{"formula": "orthorhombic YWB4", "sg": "#55", "xc": "HSE06 + SOC", "electrical conductivity per relaxation time σ/τ of the undoped material at room temperature [×10¹⁸ per Ω m s]": 0.0011, "electrical conductivity per relaxation time σ/τ of the undoped material at 600 K [×10¹⁸ per Ω m s]": 0.21, "electrical conductivity per relaxation time σ/τ of the undoped material at 900 K [×10¹⁸ per Ω m s]": 1.5}
{"formula": "TiSb2", "sg": "I4/mcm", "xc": "HSE06 + SOC", "electrical conductivity per relaxation time σ/τ of the undoped material at room temperature [×10¹⁸ per Ω m s]": 69, "electrical conductivity per relaxation time σ/τ of the undoped material at 600 K [×10¹⁸ per Ω m s]": 70, "electrical conductivity per relaxation time σ/τ of the undoped material at 900 K [×10¹⁸ per Ω m s]": 76}
{"formula": "orthorhombic RuBr3", "sg": "#59", "xc": "r²SCAN + SOC", "remark": "The undoped crystal's own electrons and holes change the coefficient by 10 μV/K or more up to 10²⁰ per cm³ at 300 K, up to 10²¹ at 600 K and up to 10²¹ at 900 K, and the second set's often at heavier doping and lower temperature too. Those values, of which some even have their sign reversed, hang on the gap, and on giving electrons and holes the same relaxation time. r2SCAN usually makes a gap too narrow. HSE06 gives these bands a gap of 1.11 eV; The holes are so heavy that they may hop rather than move in bands, which the calculation assumes", "electrical conductivity per relaxation time σ/τ of the undoped material at room temperature [×10¹⁸ per Ω m s]": 0.41, "electrical conductivity per relaxation time σ/τ of the undoped material at 600 K [×10¹⁸ per Ω m s]": 3.6, "electrical conductivity per relaxation time σ/τ of the undoped material at 900 K [×10¹⁸ per Ω m s]": 7.8}
{"formula": "monoclinic LaAg2BiS4", "sg": "#10", "xc": "r²SCAN + SOC", "remark": "The undoped crystal's own electrons and holes change the coefficient by 10 μV/K or more up to 10¹⁹ per cm³ at 900 K, and the second set's often at heavier doping and lower temperature too. Those values hang on the gap, and on giving electrons and holes the same relaxation time. r2SCAN usually makes a gap too narrow. HSE06 gives these bands a gap of 1.05 eV", "electrical conductivity per relaxation time σ/τ of the undoped material at 600 K [×10¹⁸ per Ω m s]": 0.0061, "electrical conductivity per relaxation time σ/τ of the undoped material at 900 K [×10¹⁸ per Ω m s]": 0.14}
{"formula": "Tl2PdSe2", "sg": "Pbam", "xc": "r²SCAN + SOC", "remark": "The undoped crystal's own electrons and holes change the coefficient by 10 μV/K or more up to 10²⁰ per cm³ at 300 K, up to 10²⁰ at 600 K and up to 10²¹ at 900 K, and the second set's often at heavier doping and lower temperature too. Those values, of which some even have their sign reversed, hang on the overlap, and on giving electrons and holes the same relaxation time. r2SCAN can close a real gap. HSE06 gives these bands a gap of 0.11 eV", "electrical conductivity per relaxation time σ/τ of the undoped material at room temperature [×10¹⁸ per Ω m s]": 17, "electrical conductivity per relaxation time σ/τ of the undoped material at 600 K [×10¹⁸ per Ω m s]": 23, "electrical conductivity per relaxation time σ/τ of the undoped material at 900 K [×10¹⁸ per Ω m s]": 31}
{"formula": "orthorhombic Sr2Pb", "sg": "#62", "xc": "r²SCAN + SOC", "remark": "The undoped crystal's own electrons and holes change the coefficient by 10 μV/K or more up to 10¹⁹ per cm³ at 600 K and up to 10²⁰ at 900 K, and the second set's often at heavier doping and lower temperature too. Those values, of which some even have their sign reversed, hang on the gap, and on giving electrons and holes the same relaxation time. r2SCAN usually makes a gap too narrow. HSE06 gives these bands a gap of 0.12 eV", "electrical conductivity per relaxation time σ/τ of the undoped material at 600 K [×10¹⁸ per Ω m s]": 0.22, "electrical conductivity per relaxation time σ/τ of the undoped material at 900 K [×10¹⁸ per Ω m s]": 1.1}
{"formula": "trigonal SrGaGeH", "sg": "#156", "xc": "HSE06 + SOC", "electrical conductivity per relaxation time σ/τ of the undoped material at 600 K [×10¹⁸ per Ω m s]": 0.00063, "electrical conductivity per relaxation time σ/τ of the undoped material at 900 K [×10¹⁸ per Ω m s]": 0.028}
{"formula": "tetragonal Be2SnGeP4", "sg": "#82", "xc": "HSE06 + SOC", "electrical conductivity per relaxation time σ/τ of the undoped material at 900 K [×10¹⁸ per Ω m s]": 0.00041}
{"formula": "orthorhombic CuCoZrS4", "sg": "#74", "xc": "r²SCAN + SOC", "remark": "The undoped crystal's own electrons and holes change the coefficient by 10 μV/K or more up to 10¹⁸ per cm³ at 300 K, up to 10²⁰ at 600 K and up to 10²⁰ at 900 K, and the second set's often at heavier doping and lower temperature too. Those values, of which some even have their sign reversed, hang on the gap, and on giving electrons and holes the same relaxation time. r2SCAN usually makes a gap too narrow", "σa/τ (undoped, 300 K) [×10¹⁸ per Ω m s]": 0.014, "σa/τ (undoped, 600 K) [×10¹⁸ per Ω m s]": 0.80, "σa/τ (undoped, 900 K) [×10¹⁸ per Ω m s]": 3.9, "intrinsic b-axis conductivity normalised by the relaxation time τ at room temperature [×10¹⁸ per Ω m s]": 0.010, "intrinsic b-axis conductivity normalised by the relaxation time τ at 600 K [×10¹⁸ per Ω m s]": 0.60, "intrinsic b-axis conductivity normalised by the relaxation time τ at 900 K [×10¹⁸ per Ω m s]": 2.9}
{"formula": "BiAuSeS", "sg": "R3m", "xc": "r²SCAN + SOC", "remark": "The undoped crystal's own electrons and holes change the coefficient by 10 μV/K or more up to 10¹⁹ per cm³ at 600 K and up to 10²⁰ at 900 K, and the second set's often at heavier doping and lower temperature too. Those values, of which some even have their sign reversed, hang on the gap, and on giving electrons and holes the same relaxation time. r2SCAN usually makes a gap too narrow. HSE06 gives these bands a gap of 0.71 eV", "electrical conductivity per relaxation time σ/τ of the undoped material at room temperature [×10¹⁸ per Ω m s]": 0.0020, "electrical conductivity per relaxation time σ/τ of the undoped material at 600 K [×10¹⁸ per Ω m s]": 0.24, "electrical conductivity per relaxation time σ/τ of the undoped material at 900 K [×10¹⁸ per Ω m s]": 1.4}
{"formula": "orthorhombic Ag2SiO3", "sg": "#19", "xc": "r²SCAN + SOC", "remark": "The undoped crystal's own electrons and holes change the coefficient by 10 μV/K or more up to 10¹⁹ per cm³ at 900 K, and the second set's often at heavier doping and lower temperature too. Those values, of which some even have their sign reversed, hang on the gap, and on giving electrons and holes the same relaxation time. r2SCAN usually makes a gap too narrow. HSE06 gives these bands a gap of 2.00 eV", "σa/τ (undoped, 600 K) [×10¹⁸ per Ω m s]": 0.00057, "σa/τ (undoped, 900 K) [×10¹⁸ per Ω m s]": 0.026, "intrinsic b-axis conductivity normalised by the relaxation time τ at 600 K [×10¹⁸ per Ω m s]": 0.00045, "intrinsic b-axis conductivity normalised by the relaxation time τ at 900 K [×10¹⁸ per Ω m s]": 0.021, "undoped electrical conductivity over relaxation time along the c axis at 600 K [×10¹⁸ per Ω m s]": 0.00059, "undoped electrical conductivity over relaxation time along the c axis at 900 K [×10¹⁸ per Ω m s]": 0.028}
{"formula": "monoclinic BaAl2P2", "sg": "#14", "xc": "HSE06 + SOC", "electrical conductivity per relaxation time σ/τ of the undoped material at 900 K [×10¹⁸ per Ω m s]": 0.00076}
{"formula": "chalcopyrite ZnSnN2", "sg": "I-42d", "xc": "r²SCAN + SOC", "remark": "The undoped crystal's own electrons and holes change the coefficient by 10 μV/K or more up to 10¹⁹ per cm³ at 600 K and up to 10²⁰ at 900 K, and the second set's often at heavier doping and lower temperature too. Those values, of which some even have their sign reversed, hang on the gap, and on giving electrons and holes the same relaxation time. r2SCAN usually makes a gap too narrow. HSE06 gives these bands a gap of 1.18 eV", "electrical conductivity per relaxation time σ/τ of the undoped material at room temperature [×10¹⁸ per Ω m s]": 0.0015, "electrical conductivity per relaxation time σ/τ of the undoped material at 600 K [×10¹⁸ per Ω m s]": 0.16, "electrical conductivity per relaxation time σ/τ of the undoped material at 900 K [×10¹⁸ per Ω m s]": 0.84}
{"formula": "tetragonal HfGeTe", "sg": "#129", "xc": "r²SCAN + SOC", "remark": "The undoped crystal's own electrons and holes change the coefficient by 10 μV/K or more up to 10²¹ per cm³ at 300 K, up to 10²¹ at 600 K and up to 10²¹ at 900 K, and the second set's often at heavier doping and lower temperature too. Those values, of which some even have their sign reversed, hang on the overlap, and on giving electrons and holes the same relaxation time. r2SCAN can close a real gap. HSE06 gives these bands no gap", "electrical conductivity per relaxation time σ/τ of the undoped material at room temperature [×10¹⁸ per Ω m s]": 250, "electrical conductivity per relaxation time σ/τ of the undoped material at 600 K [×10¹⁸ per Ω m s]": 250, "electrical conductivity per relaxation time σ/τ of the undoped material at 900 K [×10¹⁸ per Ω m s]": 240}
{"formula": "BaSrAg2P2", "sg": "P-3m1", "xc": "HSE06 + SOC", "σa/τ (undoped, 600 K) [×10¹⁸ per Ω m s]": 0.015, "σa/τ (undoped, 900 K) [×10¹⁸ per Ω m s]": 0.27, "undoped electrical conductivity over relaxation time along the c axis at 600 K [×10¹⁸ per Ω m s]": 0.0023, "undoped electrical conductivity over relaxation time along the c axis at 900 K [×10¹⁸ per Ω m s]": 0.039}
{"formula": "tetragonal Be2SnSiP4", "sg": "#82", "xc": "HSE06 + SOC", "σa/τ (undoped, 900 K) [×10¹⁸ per Ω m s]": 0.00030, "undoped electrical conductivity over relaxation time along the c axis at 900 K [×10¹⁸ per Ω m s]": 0.00019}
{"formula": "monoclinic RhTeCl", "sg": "#12", "xc": "r²SCAN + SOC", "remark": "The undoped crystal's own electrons and holes change the coefficient by 10 μV/K or more up to 10¹⁸ per cm³ at 600 K and up to 10¹⁹ at 900 K, and the second set's often at heavier doping and lower temperature too. Those values, of which some even have their sign reversed, hang on the gap, and on giving electrons and holes the same relaxation time. r2SCAN usually makes a gap too narrow. HSE06 gives these bands a gap of 1.63 eV", "electrical conductivity per relaxation time σ/τ of the undoped material at 600 K [×10¹⁸ per Ω m s]": 0.0029, "electrical conductivity per relaxation time σ/τ of the undoped material at 900 K [×10¹⁸ per Ω m s]": 0.094}
{"formula": "Cs2UO2Br4", "sg": "P21/c", "xc": "r²SCAN + SOC", "remark": "The holes are so heavy that they may hop rather than move in bands, which the calculation assumes", "electrical conductivity per relaxation time σ/τ of the undoped material at 900 K [×10¹⁸ per Ω m s]": 1.2e-05}
{"formula": "tetragonal Cu2CrS4", "sg": "#121", "xc": "r²SCAN + SOC", "remark": "The undoped crystal's own electrons and holes change the coefficient by 10 μV/K or more up to 10¹⁹ per cm³ at 600 K and up to 10²⁰ at 900 K, and the second set's often at heavier doping and lower temperature too. Those values hang on the gap, and on giving electrons and holes the same relaxation time. r2SCAN usually makes a gap too narrow. HSE06 gives these bands a gap of 1.15 eV", "σa/τ (undoped, 300 K) [×10¹⁸ per Ω m s]": 0.0029, "σa/τ (undoped, 600 K) [×10¹⁸ per Ω m s]": 0.36, "σa/τ (undoped, 900 K) [×10¹⁸ per Ω m s]": 2.3, "undoped electrical conductivity over relaxation time along the c axis at room temperature [×10¹⁸ per Ω m s]": 0.00064, "undoped electrical conductivity over relaxation time along the c axis at 600 K [×10¹⁸ per Ω m s]": 0.062, "undoped electrical conductivity over relaxation time along the c axis at 900 K [×10¹⁸ per Ω m s]": 0.41}
{"formula": "6H-ZnSe", "xc": "r²SCAN + SOC", "electrical conductivity per relaxation time σ/τ of the undoped material at 900 K [×10¹⁸ per Ω m s]": 7.8e-05}
{"formula": "orthorhombic Ba2MgSbAs", "sg": "#36", "xc": "HSE06 + SOC", "electrical conductivity per relaxation time σ/τ of the undoped material at 600 K [×10¹⁸ per Ω m s]": 2e-05, "electrical conductivity per relaxation time σ/τ of the undoped material at 900 K [×10¹⁸ per Ω m s]": 0.0022}
{"formula": "rhombohedral LaMg3Sb3", "sg": "#148", "xc": "r²SCAN + SOC", "remark": "The undoped crystal's own electrons and holes change the coefficient by 10 μV/K or more up to 10¹⁸ per cm³ at 900 K, and the second set's often at heavier doping and lower temperature too. Those values hang on the gap, and on giving electrons and holes the same relaxation time. r2SCAN usually makes a gap too narrow. HSE06 gives these bands a gap of 0.97 eV", "σa/τ (undoped, 600 K) [×10¹⁸ per Ω m s]": 0.0012, "σa/τ (undoped, 900 K) [×10¹⁸ per Ω m s]": 0.043, "undoped electrical conductivity over relaxation time along the c axis at 600 K [×10¹⁸ per Ω m s]": 0.0013, "undoped electrical conductivity over relaxation time along the c axis at 900 K [×10¹⁸ per Ω m s]": 0.038}
{"formula": "tetragonal SrCu4Sn2", "sg": "#140", "xc": "r²SCAN + SOC", "remark": "The undoped crystal's own electrons and holes change the coefficient by 10 μV/K or more up to 10²¹ per cm³ at 300 K, up to 10²¹ at 600 K and up to 10²¹ at 900 K, and the second set's often at heavier doping and lower temperature too. Those values, of which some even have their sign reversed, hang on the overlap, and on giving electrons and holes the same relaxation time. r2SCAN can close a real gap", "electrical conductivity per relaxation time σ/τ of the undoped material at room temperature [×10¹⁸ per Ω m s]": 440, "electrical conductivity per relaxation time σ/τ of the undoped material at 600 K [×10¹⁸ per Ω m s]": 440, "electrical conductivity per relaxation time σ/τ of the undoped material at 900 K [×10¹⁸ per Ω m s]": 430}
{"formula": "PbIF", "sg": "P4/nmm", "xc": "r²SCAN + SOC", "electrical conductivity per relaxation time σ/τ of the undoped material at 900 K [×10¹⁸ per Ω m s]": 7.1e-05}